First-principles data

Within optB86b-vdW, tetragonal HgZnO2 (#115) is found to have a unit cell volume of 58.32 Å³ and a number of formula units Z of 1.
Within r2SCAN+D3(BJ), Na3WO3F3 (R3) is found to have a unit-cell volume (hexagonal axes) of 388.3 Å³ and a number of atoms in the cell of 30.
Within HSE, triclinic Pd5S (#2) is found to have a volume of the unit cell (Z = 1) of 88.89 Å³ and a volume per atom of 14.81 Å³.
hexagonal dihafnium selenide (#194) was studied in optB88-vdW, where its unit cell volume (Z = 2) equals 127.0 Å³ and its volume per atom equals 21.16 Å³.
Ge2STe (R-3m) was studied in MACE-MPA-0 (machine-learned potential), where its unit cell volume (hexagonal axes) equals 281.8 Å³, its number of formula units Z equals 3 and its volume per atom equals 23.49 Å³.
monoclinic Bi2CdS4 (#12) was studied in rev-vdW-DF2, where its cell volume (Z = 4) equals 688.5 Å³ and its volume per atom equals 24.59 Å³.
orthorhombic Rb6TeSe2 (#71) was studied in GGA-PBEsol, where its unit-cell volume (Z = 2) equals 801.7 Å³ and its volume per atom equals 44.54 Å³.
rhombohedral SnSi3C4 (#160) was studied in SevenNet-0 (machine-learned potential), where its unit-cell volume (hexagonal axes) equals 301.5 Å³, its number of formula units Z equals 3 and its volume per atom equals 12.56 Å³.